Crystal & Space group & Functional & Result \\
\hline
Pr4PdHg & F-43m & r2SCAN+rVV10 & unit cell volume 2799 Å³; number of formula units Z 16 \\
GaAlP$_2$ (gallium aluminum phosphide) & P2/m & PBEsol & unit cell volume (8 atoms) 165.0 Å³ \\
Lu3Ru2Pt & P4/mmm & PBEsol & unit cell volume 109.3 Å³; number of atoms in the cell 6; volume per atom 18.22 Å³ \\
Ta$_3$VRh$_4$ intermetallic & I4/mmm & HSE12s & unit cell volume 239.1 Å³; number of atoms in the cell 16 \\